DFT results

LDA predicts that Ir3RhCu (Cm, no. 8) has a conventional cell volume (10 atoms) of 132.3 Å³. r²SCAN gives LaBi3In4O12 (Pm) a volume of the unit cell (20 atoms) of 277.6 Å³.